Crystal, Symmetry, Case, Theory, Result, measured
CrGaV, No. 107, -, DFT (r2SCAN), field gradient Vzz (V) -2.26 ×10²¹ V/m²; field gradient's asymmetry (V) 0.00; quadrupole coupling size (V) 2.84 MHz; highest NQR line (V) 0.608 MHz; field gradient Vzz (Cr) -4.05 ×10²¹ V/m²; field gradient's asymmetry (Cr) 0.00, -
F3In, No. 204, -, hybrid DFT (HSE06), computed band gap 6.38 eV, F3In (R-3c): band gap = 8.2 eV
Br8CeNa2Sn, No. 10, -, r2SCAN+rVV10, plasma frequency 1.26 eV; rms Fermi velocity 1.43 ×10⁵ m/s; resistivity times mean free path 75.1 ×10⁻¹⁶ Ω m²; lowest plasma frequency 0.16 eV; highest plasma frequency 2.00 eV; resistivity times mean free path along best axis 30.6 ×10⁻¹⁶ Ω m², -
CaPt3O6, Cmmm, -, DFT (r2SCAN), volume 11.9 Å³ per atom, -
BiNbO4, Cmc21, "(110) surface, ending in O over Bi, O and O", DFT (r2SCAN), computed gap at face 2.76 eV, -
Cd2SbZr, No. 119, -, hybrid DFT (HSE06), computed band gap 0.00 eV, -
Be3Se3TeZn, No. 6, -, GW (G0W0@HSE06), computed band gap 2.87 eV, -
FeO6RhSr2, No. 148, -, r2SCAN+U, permittivity at 633 nm (ε1) 3.7; permittivity at 633 nm (ε2) 4.1, -
Br6InTiV, No. 5, -, r2SCAN+U+rVV10, field gradient Vzz (In) -1.70 ×10²¹ V/m²; field gradient's asymmetry (In) 0.11; quadrupole coupling size (In) 31.6 MHz; highest NQR line (In) 5.27 MHz; field gradient Vzz (Ti) 8.23 ×10²¹ V/m²; field gradient's asymmetry (Ti) 0.46, -
Co5TaTi6, No. 71, "(001) surface plane, 6.3 Å slab", DFT (PBEsol), computed band gap 0.00 eV, -
InNb2S4, No. 44, -, DFT (r2SCAN), elastic constant (C11) 152 GPa; elastic constant (C12) 11.9 GPa; elastic constant (C13) 43.2 GPa; elastic constant (C22) 64.7 GPa; elastic constant (C23) 9.4 GPa; elastic constant (C33) 149 GPa, -
Bi4La3Y, No. 65, -, PET-OMat-S (machine-learned potential), lowest optical phonon at the zone centre (negative if imaginary) 43.23 cm⁻¹, -